First-principles data

crystal	space group	case	method	remark	result
Hf2AuIn	P4/mmm, tetragonal	-	DFT-r2SCAN	-	product of resistivity and electron mean free path along the least favourable axis 18.2 ×10⁻¹⁶ Ω m²
Ca2Pd3Sb	P6_3/mmc, hexagonal	Sn substitutional on Sb (Sn_Sb), 1 in every 6 substituted	DFT-r2SCAN	-	energy of substitution 0.37 eV
Rb2NaErF6	Fm-3m, cubic	-	DFT-r2SCAN	-	cell volume per atom 16.9 Å^3/atom
Y4Zr3O12	P-1, triclinic	-	DFT-HSE06	-	theoretical bandgap energy 5.87 eV
Cu2TaGe	P4/mmm, tetragonal	-	DFT-r2SCAN	-	average imaginary part of the interband relative permittivity (800–2500 nm) 16
InGaZnO4	P2/m, monoclinic	N-N pair (N_O–N_O), chemically ordered alloy	DFT-HSE06	N_O–N_O(+3) may not be converged	association energy (positive = bound) for Fermi level in the middle of the gap 1.61 eV
L12 Ni3Sn	Pm-3m, cubic	+0.8% uniaxial strain parallel to [001]	DFT-r2SCAN	without LO-TO splitting	ω_max(Γ) 260 cm-1
Co5Ag3	Cmmm, orthorhombic	-	DFT-PBEsol	-	modulus of rigidity (Hill average) 69.58 GPa; E_Hill 184.6 GPa; highest zone-center phonon frequency of the computed cell 261.0 cm-1; VRH Poisson's ratio 0.327; isotropic aggregate V_P 5.194 km/s; polycrystalline shear wave velocity 2.636 km/s
Bi2O2Se	I4/mmm, tetragonal	-	DFT-PBEsol	-	lowest q = 0 optical phonon frequency ν_opt (minus sign if imaginary) 55.53 cm-1
UNiGa	P-62m, hexagonal	-	DFT-r2SCAN	-	4s orbital population per Ga atom (occupied states) 1.0; centre of gravity of the occupied Ga 4s states with respect to the Fermi energy -6.76 eV; 4p orbital population per Ga atom (occupied states) 2.1; centre of gravity of the occupied Ga 4p states with respect to the Fermi energy -2.92 eV
CuAsS2	R-3, rhombohedral	-	r²SCAN+rVV10	-	net magnetization 0.00 Bohr magnetons per atom
Ca6RuO8	Fm-3m	-	r²SCAN shifted to the HSE06 gap	-	long-wavelength index of refraction 1.90; ion-clamped dielectric constant 3.61; RI at 589 nm 1.95; direct absorption edge (α = 1 μm⁻¹) 3.48 eV; theoretical absorption onset relative to the band gap 1.41 eV; direct absorption edge (α = 10 μm⁻¹) 3.53 eV
Ge3SSe3Te2	P3m1, trigonal	-3.6% biaxial (0001) strain at constant perpendicular cell length	HSE06+D3(BJ)	-	theoretical bandgap energy 0.00 eV
(001) Ba3Y2Cu2PtO10 surface	C2/m, monoclinic	top layer a half-occupied layer of O, then Cu, from the bulk band edges	DFT-r2SCAN	-	VBM depth below vacuum 5.22 eV
AgHgSCl	Pmma, orthorhombic	-	PBEsol+D3(BJ)	-	electron effective mass m* 0.34 m0
CsCeTe4	P4/nbm, tetragonal	T = 300 K	r²SCAN+rVV10	-	κ_L,a 1.1 W m⁻¹ K⁻¹; κ_ph ∥ b 1.1 W m⁻¹ K⁻¹; lattice thermal conductivity along the c axis 0.58 W m⁻¹ K⁻¹